According to r2SCAN+rVV10 shifted to the HSE06 gap, C7H8AuBrN2 (P-1) has a lowest photon energy with direct absorption coefficient α_dir ≥ 1 μm⁻¹ of 4.26 eV, a calculated onset energy in excess of the band gap Eg of 0.07 eV, a lowest photon energy with direct absorption coefficient α_dir ≥ 10 μm⁻¹ of 4.33 eV, a 589 nm absorption coefficient due to k-conserving transitions of 0.00 per μm and an ideal PCE at 0.5 μm absorber thickness (direct transitions only) of 0.0 %. At the r2SCAN+rVV10 shifted to the HSE06 gap level, V2Bi4O11 (P1) shows a lowest photon energy with direct absorption coefficient α_dir ≥ 1 μm⁻¹ of 4.05 eV, a calculated onset energy in excess of the band gap Eg of 0.03 eV, a lowest photon energy with direct absorption coefficient α_dir ≥ 10 μm⁻¹ of 4.27 eV, a 589 nm absorption coefficient due to k-conserving transitions of 0.00 per μm and an ideal PCE at 0.5 μm absorber thickness (direct transitions only) of 0.0 %. According to r2SCAN shifted to the HSE06 gap, rhombohedral ULu6O12 has a lowest photon energy with direct absorption coefficient α_dir ≥ 1 μm⁻¹ of 4.38 eV, a calculated onset energy in excess of the band gap Eg of 0.77 eV, a lowest photon energy with direct absorption coefficient α_dir ≥ 10 μm⁻¹ of 4.90 eV, a 589 nm absorption coefficient due to k-conserving transitions of 0.00 per μm and an ideal PCE at 0.5 μm absorber thickness (direct transitions only) of 0.2 %. At the r2SCAN shifted to the HSE06 gap level, SbO(PO4) (Fddd) shows a lowest photon energy with direct absorption coefficient α_dir ≥ 1 μm⁻¹ of 4.93 eV, a calculated onset energy in excess of the band gap Eg of 0.46 eV, a lowest photon energy with direct absorption coefficient α_dir ≥ 10 μm⁻¹ of 5.83 eV, a 589 nm absorption coefficient due to k-conserving transitions of 0.00 per μm and an ideal PCE at 0.5 μm absorber thickness (direct transitions only) of 0.0 %.